At the r²SCAN+rVV10 level, Lu2Si2O7(010) (C2/m) covered by HfTe3(001) (P2_1/m) (remark: this method failed a lab check: work of separation) shows a work of interfacial separation of 0.44 J/m^2.
At the r2SCAN meta-GGA level, intermetallic MgZr3Cu4 (I4/mmm) shows a mean Mg Bader volume of 5.7 Å^3, a mean Zr Bader volume of 15.7 Å^3 and a mean Cu Bader volume of 20.2 Å^3.
According to r2SCAN meta-GGA, uranium chromium silicide (UCr2Si2) (I4/mmm) has a crystal density of 7.78 g cm⁻³.
At the r²SCAN with HSE06 band edges level, Li-site Mg in lithium hafnium oxide (Li2HfO3) (C2/c) (site 4e at 0 0.24 0.25, in the growth that favours it most) (remark: further charges may be stable) shows a defect formation energy at mid-gap of -1.51 eV.
At the r2SCAN meta-GGA level, intermetallic La2Cu4AgGa3 (P-4m2) shows a density of states at the Fermi level of 0.56 per eV per atom.
At the r2SCAN meta-GGA level, a small electron polaron in BeCdSi2P4 (I-4) (remark: no self-trapped carrier was found) shows a self-trapping energy E_ST of 0.00 eV.
At the r2SCAN meta-GGA level, intermetallic Rb2Au3 (Immm) shows a ⟨ε_2^inter⟩ (800–2500 nm) of 6.4.
At the r2SCAN meta-GGA level, SrCl4 (P-1) shows an E_form of -1.70 eV atom⁻¹.
According to r2SCAN meta-GGA, manganese platinum phosphide (Mn2Pt8P) (P4/mmm) has an E_form of -0.53 eV atom⁻¹.
At the r²SCAN+U level, barbosalite (Fe3(PO4)2(OH)2) (remark: without LO-TO splitting) shows a highest-frequency Γ mode without LO–TO splitting of 3471 cm⁻¹.
At the r²SCAN+SOC level, barium zinc antimonide (BaZn2Sb2) (Pnma) (remark: The undoped crystal's own electrons and holes change the coefficient by 10 μV/K or more up to 10¹⁹ per cm³ at 300 K, up to 10²⁰ at 600 K and up to 10²⁰ at 900 K, and the second set's often at heavier doping and lower temperature too. Those values, of which some even have their sign reversed, hang on the overlap, and on giving electrons and holes the same relaxation time. r2SCAN can close a real gap. HSE06 gives these bands a gap of 0.05 eV) shows an equilibrium electron-hole pair density of the undoped crystal at room temperature of 1.3e+19 per cm³, an equilibrium electron-hole pair density of the undoped crystal at 600 K of 3.1e+19 per cm³ and an equilibrium electron-hole pair density of the undoped crystal at 900 K of 5.6e+19 per cm³.
According to r2SCAN meta-GGA, RbOH·H2O (Cmc21) has a peak center of the strongest Raman line of 3679 cm⁻¹, a percentage of the total Raman spectral area in the strongest line of 29, a Raman scattering efficiency of the most intense mode of 52 ×10⁻⁹ per cm per sr, a total Raman efficiency S_tot of 180 ×10⁻⁹ per cm per sr and an average electronic dielectric constant of 2.31.
According to r2SCAN meta-GGA, Sc5BS4 (I4/m) has a bulk elastic modulus of 102 GPa.
According to r2SCAN meta-GGA, intermetallic Ba4SrIn2 (R-3m) has a bulk elastic modulus of 17 GPa.
At the r2SCAN meta-GGA level, intermetallic Y3Mg7Ru (P6_3/mmc) shows an average on-site IFC (Y) of 85 N/m, an average on-site IFC (Mg) of 51 N/m and an average on-site IFC (Ru) of 132 N/m.
According to r²SCAN+rVV10, C17H8Br2O3 (C2/c) has a m*_h (12° off [10−1]) of 2.2 m_0 and a m_h* perpendicular to that direction of 3.5 m_0.
At the r²SCAN shifted to the HSE06 gap level, BaWO2F4 (P2/c) shows a n_b(589 nm) of 1.69, a refractive index n_c at 589 nm of 1.71 and a RI (589 nm, ⊥ bc plane) of 1.73.
At the r2SCAN meta-GGA level, samarium ruthenium silicide (SmRu2Si2) (I4/mmm) shows an elastic tensor component C11 of 283 GPa, an elastic tensor component C12 of 123 GPa, an elastic tensor component C13 of 89.4 GPa, an elastic tensor component C33 of 214 GPa, an elastic tensor component C44 of 81.6 GPa and an elastic tensor component C66 of 126 GPa.
At the HSE06 hybrid DFT level, a disordered solid solution of In4.5Sc1.5WO12 (R-3) shows a theoretical energy band gap of 4.21 eV.
According to r2SCAN meta-GGA, Cr2GaC (P63/mmc) has a ⟨ε_2^inter⟩ (800–2500 nm) of 34.
According to rev-vdW-DF2, a 2D form of Zr3S3Se2Te (Cm) (1 layer) has a cleavage energy of 0.31 J/m^2.
At the r²SCAN+rVV10 level, P4/nmm LaOBr(001) on Fm-3m Ag(100) (remark: an idealized interface; this method failed its lab check) shows a static (relaxed-ion) inverse interfacial capacitance of 1.7 m²/F and an interface contribution to EOT (relaxed ions) of 0.6 Å.
At the DFT (PBEsol) level, intermetallic HfNbIr4Zn2 (P4/mmm) shows an E_form of -0.58 eV atom⁻¹.
According to r2SCAN meta-GGA, intermetallic CaRhIrAl2 (P4/nmm) has a reflectivity at 450 nm of 56 %, a reflectivity at 550 nm of 59 %, a reflectivity at 633 nm of 59 % and a reflectivity at 650 nm of 60 %.
According to SCAN+rVV10, Tl-site Hg (site 1 of 2) in rubidium thallium indium bromide (RbTl2InBr4) (P2/m) (1 in 8) (remark: doubtful: it includes the strain energy of another functional's geometry) has an energy of substitution of 1.47 eV.
According to r2SCAN meta-GGA, a (10-12)-oriented intermetallic ScCu3Al2 surface (P-3m1) has a work function Φ of 3.92 eV.
At the r2SCAN meta-GGA level, dehydrated dioptase (CuSiO3) (at 300 K) shows a cubic anharmonic force as a percentage of the harmonic force at classical thermal displacements of 14, a percentage contribution of four-phonon processes to the scattering of heat-carrying phonons of 16 and a percent of lattice heat conduction due to interband phonon tunneling of 7.
According to r2SCAN meta-GGA, intermetallic WCo5Pt6 (Cmmm) has a tungsten 5d density of states at the Fermi energy per eV per tungsten atom of 0.42, a cobalt 3d density of states at the Fermi energy per eV per cobalt atom of 0.70 and a platinum 5d density of states at the Fermi energy per eV per platinum atom of 0.28.
According to r2SCAN meta-GGA, intermetallic FeCoPt2 (Pmm2) has a V/N of 13.6 A^3/atom.
At the r²SCAN+rVV10 shifted to the HSE06 gap level, magnesium tin antimonide (MgSnSb2) (I-42d) shows a long-wavelength refractive index of 3.42, an electronic dielectric constant of 11.7, a refractive index at 589 nm of 3.66, an optical anisotropy Δn in the long-wavelength limit of 0.049, a birefringence at a wavelength of 589 nm of 0.300 and an absorption threshold for vertical transitions at α = 1 μm⁻¹ of 1.14 eV.
At the r2SCAN meta-GGA level, BiCoOsO6 (P312) shows a site-averaged Os spin moment (incl. induced contributions) of 1.98 Bohr magnetons.
According to r²SCAN+rVV10 with HSE06 band edges, Ca2Si(001) (Pnma) grown on Ba2NF(10-11) (R-3m) has a valence band offset (film relative to the substrate) of 1.77 eV and a conduction band offset (film relative to the substrate) of 0.61 eV.